With BEEF-vdW, we obtain for orthorhombic LaZrScSi [Amm2] (m/n superlattice, m = 1, n = 1) an average DOS within approximately ±0.4 eV of the Fermi level of 1.260 states/eV per atom.

Calculations on tetragonal La2HgGe2 [P4/mbm] with r²SCAN yield a ħω_p of 2.72 eV, a root-mean-square Fermi velocity of 3.82 ×10⁵ m/s, a resistivity–mean free path product (ρλ) of 27.0 ×10⁻¹⁶ Ω m², a minimum unscreened plasma frequency of 2.70 eV, a plasma frequency along the direction where it is highest of 2.75 eV and a product of resistivity and electron mean free path along the most favourable axis of 24.9 ×10⁻¹⁶ Ω m².

Calculations on PtBrCl3 [Cc] with r2SCAN+rVV10 yield a mh at 9° to [001] of 2.3 m_e, a hole mass along the b-axis of 4.1 m_e and a hole effective mass at 9° from the normal to the bc plane of 8.6 m_e.

Calculations on a neutral vacant Al site (12-fold site) in tetragonal LuFe4Al8 [I4/mmm] (26-atom supercell, referenced to the pure elements) with r²SCAN (remark: doubtful: it includes the strain energy of another functional's geometry) yield a formation energy of 2.6 eV.

Calculations on monoclinic ScFe2Pd8 [C2/m] with r²SCAN yield a density of states at the Fermi energy of 0.50 per eV per atom.

Calculations on tetragonal Mg2Ti2Ir2InAl [P-4m2] with r²SCAN yield a strong-absorption edge at α = 10 × 10⁴ cm⁻¹ of 1.502 eV, a reflectance at 589 nm of 58.35 %, an optical constant n at 589 nm of 5.535, an extinction coefficient at 589 nm of 3.232, an optical constant n at 193 nm of 1.545 and an extinction coefficient at 193 nm of 2.157.

With r²SCAN, we obtain for tetragonal LaNiRhSi2 [I-4m2] an atomic volume of 17 A^3/atom.

Calculations on BaMg [Imma] with r²SCAN yield an optical dielectric constant (real part, 633 nm) of -3.1 and an imaginary dielectric function ε2(633 nm) of 11.